Calculated properties

| compound | space group | method | result |
|---|---|---|---|
| Au₂Al₃ | P3̄m1 | r²SCAN+D3(BJ) | density of states within about 0.2 eV of the Fermi level 0.253 states/eV per atom; Drude plasma energy (mean over directions) 6.819 eV; Drude plasma energy (in the basal plane) 7.101 eV; Drude plasma energy (along c) 6.217 eV; resistivity times mean free path, ρλ (mean over directions) 11.82 10⁻¹⁶ Ω m²; resistivity times mean free path, ρλ (in the basal plane) 11.04 10⁻¹⁶ Ω m² |
| TiV₉W₂Si₄ | P4̄m2 | anisotropic Eliashberg theory in r²SCAN | superconducting temperature by anisotropic Eliashberg theory in r2SCAN 15.0 K |